Computed values

* rhombohedral Co2Ir3 (R-3m, #166): DFT (r2SCAN) worst-axis resistivity scaling figure of merit ρ0 × λ 15.5 ×10⁻¹⁶ Ω m²
* tetragonal NbNi3Zn2 (P4/mmm, #123): DFT (r2SCAN) worst-axis resistivity scaling figure of merit ρ0 × λ 12.6 ×10⁻¹⁶ Ω m²
* monoclinic La8Ga2Si (C2/m, #12): DFT (r2SCAN) worst-axis resistivity scaling figure of merit ρ0 × λ 29.7 ×10⁻¹⁶ Ω m²
* monoclinic Ba2ScZrS6 (P2_1/c, #14): r2SCAN+rVV10 worst-axis resistivity scaling figure of merit ρ0 × λ 33.5 ×10⁻¹⁶ Ω m²
* orthorhombic BaAuBi3 (Pmn2_1, #31): r2SCAN+rVV10 worst-axis resistivity scaling figure of merit ρ0 × λ 36.1 ×10⁻¹⁶ Ω m²
* orthorhombic Eu3Ga8 (Immm, #71): DFT (r2SCAN) worst-axis resistivity scaling figure of merit ρ0 × λ 53.9 ×10⁻¹⁶ Ω m², degree of spin polarization of the current -24 %
* hexagonal HfTiSnC (P-6m2, #187): DFT (r2SCAN) worst-axis resistivity scaling figure of merit ρ0 × λ 27.2 ×10⁻¹⁶ Ω m²
* Hf4CoNi (I422): DFT (r2SCAN) worst-axis resistivity scaling figure of merit ρ0 × λ 26.6 ×10⁻¹⁶ Ω m², degree of spin polarization of the current -38 %
* monoclinic CsAgMnTe3 (P2_1/m, #11): r2SCAN+rVV10 worst-axis resistivity scaling figure of merit ρ0 × λ 319 ×10⁻¹⁶ Ω m², degree of spin polarization of the current 47 %
* tetragonal HfMn4P2 (P4_2/mnm, #136): DFT (r2SCAN) worst-axis resistivity scaling figure of merit ρ0 × λ 28.8 ×10⁻¹⁶ Ω m²
* Zr3Pt4Zn2 (C2/m): DFT (r2SCAN) worst-axis resistivity scaling figure of merit ρ0 × λ 23.0 ×10⁻¹⁶ Ω m²
* orthorhombic Sc2GaGe (Amm2, #38): DFT (r2SCAN) worst-axis resistivity scaling figure of merit ρ0 × λ 40.3 ×10⁻¹⁶ Ω m²
* tetragonal Mg2ZrAg3 (P4/mmm, #123): DFT (r2SCAN) worst-axis resistivity scaling figure of merit ρ0 × λ 25.0 ×10⁻¹⁶ Ω m²
* orthorhombic NiRuZnGa (Pmmm, #47): DFT (r2SCAN) worst-axis resistivity scaling figure of merit ρ0 × λ 17.6 ×10⁻¹⁶ Ω m²
* tetragonal Ba2Au4In3Sb (P-4m2, #115): DFT (r2SCAN) worst-axis resistivity scaling figure of merit ρ0 × λ 52.7 ×10⁻¹⁶ Ω m²
* orthorhombic AgSb (Cmcm, #63): r2SCAN+rVV10 worst-axis resistivity scaling figure of merit ρ0 × λ 17.1 ×10⁻¹⁶ Ω m²